{"formula": "Bi2FeO6Sn", "sg": "P21/c", "xc": "r²SCAN+U", "Sn rms displacement from equilibrium along a, ⟨u_a²⟩^(1/2), at 298 K [Å]": 0.065, "u_rms(Sn) along b at 298 K [Å]": 0.065, "√⟨u_c²⟩ of Sn at 298 K [Å]": 0.063, "O rms displacement from equilibrium along a, ⟨u_a²⟩^(1/2), at 298 K [Å]": 0.090, "u_rms(O) along b at 298 K [Å]": 0.094, "√⟨u_c²⟩ of O at 298 K [Å]": 0.094}
{"formula": "CuMg2InS4", "sg": "I-42m", "xc": "r2SCAN", "√⟨u_c²⟩ of S at 298 K [Å]": 0.102, "root-mean-square displacement of sulfur perpendicular to the c axis at 298 K [Å]": 0.103}